First-principles data

W7Ta (Pm-3) / PET-OMAD-S (machine-learned potential) / volume: 16.2 Å³/atom
Zr3Y2O9 (P1) / r2SCAN meta-GGA / static dielectric constant: 29.7
B1 KF / DFT (PBEsol) / bulk modulus: 34 GPa [measured: bulk modulus 30.5 GPa (NaCl structure, 298 K, adiabatic)]
PdSiO2F2 (Cmcm) / HSE06 hybrid DFT / computed least direct gap: 3.42 eV
Mn2PrNaO6 (R32) / r2SCAN meta-GGA / formation energy: -2.44 eV/atom
ScPbO2F (P4/mmm) / r2SCAN meta-GGA (remark: without LO-TO splitting) / highest zone-center phonon: 583 cm-1
Li4IrO5 (I4/m) / r2SCAN meta-GGA / magnetic moment: 0.00 μB/atom
VZr3 (Fm-3m) / WC (remark: doubtful: it includes the strain energy of another functional's geometry) / formation energy: 0.17 eV/atom
AlPtSi (Pnma) / r2SCAN meta-GGA / energy above competing phases: 5 meV/atom / states at Fermi level: 0.29 per eV per atom
AgAs2 (I4/mmm) / DFT (PBE) / formation energy: 0.24 eV/atom
ordered Zr0.5Hf0.5N (P-6m2) / DFT (PBEsol) / elastic constant C33: 557.3 GPa / elastic constant C44: 125.3 GPa / Drude plasma energy (mean over directions): 5.046 eV / Drude plasma energy (in the basal plane): 3.557 eV / Drude plasma energy (along c): 7.147 eV / resistivity times mean free path, ρλ (mean over directions): 13.11 10⁻¹⁶ Ω m²
Th2NaAs3 (Immm) / HSE06 hybrid DFT / computed band gap: 0.58 eV
hcp Os, [0001], [1-100] shear strain component = +2.25% / DFT (PBE) / density of states within about 0.2 eV of the Fermi level: 0.617 states/eV per atom / mean Fermi velocity: 7.697 10⁵ m/s / energy relative to the unstrained cell: 5.703 meV/atom / shear stress: 5.696 GPa
GdThN2 (I41/amd) / r2SCAN meta-GGA / largest atomic moment: 6.96 μB / magnetisation: 0.00 T / size of the spin polarisation at Fermi level: 0.0 % / lead of parallel spins over the best other order: -7 meV per magnetic atom
FeBi2ScO6 (R3), ε_[0001] = -1.5%, uniaxial / HSEsol (remark: not the ground state) / computed band gap: 3.44 eV
ordered LiTa0.5Nb0.5O3 (C2) / SCAN (remark: doubtful: it includes the strain energy of another functional's geometry) / formation energy: -2.78 eV/atom